Computed values

[r²SCAN] Sc3Se3S (I4132): optical transmission window width above the lowest-energy plasmon = 0.00 eV, hyperbolic bandwidth = 0.00 eV, CIELAB chroma C*ab = 9, CIE L* = 62, a* = -9, yellowness (b*) = -1